Compound & Theory & Result \\
\hline
orthorhombic CsCuO (100)/silicon carbide (100) [F-43m] & r²SCAN+rVV10 & minimum distance across the interface d$_{min}$ 1.62 angstrom \\
cubic BaMoO$_3$ (100)/cubic potassium magnesium fluoride (100) & r²SCAN+rVV10 & minimum distance across the interface d$_{min}$ 2.02 angstrom; interface dipole potential step ΔV -0.356 eV \\
Fm-3m Al(111) on Fm-3m Na2O(111) & r²SCAN+rVV10 & minimum distance across the interface d$_{min}$ 1.74 angstrom; interface dipole potential step ΔV 2.09 eV \\
I41md NbAs(001) on Im-3m Fe(110) & r²SCAN+rVV10 & minimum distance across the interface d$_{min}$ 2.56 angstrom \\
rhombohedral bismuth (01-15)/orthorhombic LaAsTe (101) & r²SCAN+rVV10 & minimum distance across the interface d$_{min}$ 3.20 angstrom; interface dipole potential step ΔV 0.0182 eV \\
hexagonal zirconium (10-11)/tetragonal potassium azide (001) & r²SCAN+rVV10 & minimum distance across the interface d$_{min}$ 2.01 angstrom; interface dipole potential step ΔV 0.293 eV \\
P-43m Cu3VSe4(110) on Ia-3 Y2O3(110) & r²SCAN+rVV10 & minimum distance across the interface d$_{min}$ 1.86 angstrom \\
trigonal silver subfluoride (01-11)/cubic calcium oxide (100) & r²SCAN+rVV10 & minimum distance across the interface d$_{min}$ 2.28 angstrom; interface dipole potential step ΔV 1.60 eV \\